DFT results

r2SCAN+U+rVV10 predicts that tungsten oxytrichloride [P4_2/mnm] (remark: has imaginary modes) has a most negative phonon frequency of -77 cm⁻¹, a maximum phonon frequency of 952 cm⁻¹ and a maximum ωLO(Γ) of 839 cm⁻¹.
r2SCAN+rVV10 predicts that BaSbTe2F [P4/nmm] (remark: has imaginary modes) has a most negative phonon frequency of -103 cm⁻¹.
r2SCAN gives CaYCuSeS2 [Cmcm] (remark: has imaginary modes) a most negative phonon frequency of -21 cm⁻¹, a maximum phonon frequency of 322 cm⁻¹ and a maximum ωLO(Γ) of 322 cm⁻¹.
r2SCAN+rVV10 predicts that K4Cu3Br10 [I4/mmm] (remark: has imaginary modes) has a most negative phonon frequency of -72 cm⁻¹.
r2SCAN+U gives AcFeSbO6 [P-31c] (remark: has imaginary modes) a most negative phonon frequency of -34 cm⁻¹, a maximum phonon frequency of 700 cm⁻¹ and a maximum ωLO(Γ) of 693 cm⁻¹.
r2SCAN+rVV10 gives SrSn3Se4 [Cmmm] (remark: has imaginary modes) a most negative phonon frequency of -68 cm⁻¹.
r2SCAN+U predicts that Zn2NiF6 [C2/m] (remark: has imaginary modes) has a most negative phonon frequency of -45 cm⁻¹, a maximum phonon frequency of 645 cm⁻¹ and a maximum ωLO(Γ) of 645 cm⁻¹.
r2SCAN gives BaSr2F7 [C2/m] (remark: has imaginary modes) a most negative phonon frequency of -30 cm⁻¹, a maximum phonon frequency of 375 cm⁻¹ and a maximum ωLO(Γ) of 375 cm⁻¹.
r2SCAN+U gives Sr3FeSn2O9 [P-3m1] (remark: has imaginary modes) a most negative phonon frequency of -137 cm⁻¹.
r2SCAN gives K3Mg(CO3)(PO4) [Pmmn] (remark: has imaginary modes) a most negative phonon frequency of -18 cm⁻¹, a maximum phonon frequency of 1569 cm⁻¹ and a maximum ωLO(Γ) of 1569 cm⁻¹.
r2SCAN predicts that Rb3TiF7 [P4/mbm] (remark: has imaginary modes) has a most negative phonon frequency of -33 cm⁻¹, a maximum phonon frequency of 663 cm⁻¹ and a maximum ωLO(Γ) of 658 cm⁻¹.
r2SCAN+rVV10 predicts that Tl2Pb(SeO4)2 [R-3m] (remark: has imaginary modes) has a most negative phonon frequency of -34 cm⁻¹, a maximum phonon frequency of 901 cm⁻¹ and a maximum ωLO(Γ) of 901 cm⁻¹.
r2SCAN gives strontium magnesium fluoride [Cmc2_1] (remark: has imaginary modes) a most negative phonon frequency of -17 cm⁻¹, a maximum phonon frequency of 575 cm⁻¹ and a maximum ωLO(Γ) of 575 cm⁻¹.
r2SCAN gives Mg2O(SO4) [C2/m] (remark: has imaginary modes) a most negative phonon frequency of -83 cm⁻¹, a maximum phonon frequency of 1313 cm⁻¹ and a maximum ωLO(Γ) of 1311 cm⁻¹.
r2SCAN predicts that Ba3Bi2O7 [I4/mmm] (remark: has imaginary modes) has a most negative phonon frequency of -398 cm⁻¹.
r2SCAN gives Sr2CaMoO6 [Pmmn] (remark: has imaginary modes) a most negative phonon frequency of -163 cm⁻¹, a maximum phonon frequency of 848 cm⁻¹ and a maximum ωLO(Γ) of 846 cm⁻¹.
r2SCAN+U predicts that Ba5Cr5O14 [C2/m] (remark: has imaginary modes) has a most negative phonon frequency of -29 cm⁻¹.
r2SCAN+U predicts that Ti2V2O7 [C2/m] (remark: has imaginary modes) has a most negative phonon frequency of -88 cm⁻¹, a maximum phonon frequency of 1016 cm⁻¹ and a maximum ωLO(Γ) of 1016 cm⁻¹.
r2SCAN+U predicts that Ge2VO6 [C2/c] (remark: has imaginary modes) has a most negative phonon frequency of -51 cm⁻¹, a maximum phonon frequency of 992 cm⁻¹ and a maximum ωLO(Γ) of 991 cm⁻¹.
r2SCAN+rVV10 gives Sr5CaSb4 [C2/m] (remark: has imaginary modes) a most negative phonon frequency of -40 cm⁻¹.
r2SCAN gives Ba2SrWO6 [C2/m] (remark: has imaginary modes) a most negative phonon frequency of -21 cm⁻¹ and a maximum phonon frequency of 814 cm⁻¹.
r2SCAN+U gives MgCrSi4O10 [P4/ncc] (remark: has imaginary modes) a most negative phonon frequency of -52 cm⁻¹ and a maximum phonon frequency of 1293 cm⁻¹.
r2SCAN predicts that AgCd3Zr3F20 [P6_3/m] (remark: has imaginary modes) has a most negative phonon frequency of -43 cm⁻¹, a maximum phonon frequency of 633 cm⁻¹ and a maximum ωLO(Γ) of 633 cm⁻¹.
r2SCAN gives Ag5VS4F2 [Amm2] (remark: has imaginary modes) a most negative phonon frequency of -9 cm⁻¹, a maximum phonon frequency of 478 cm⁻¹ and a maximum ωLO(Γ) of 478 cm⁻¹.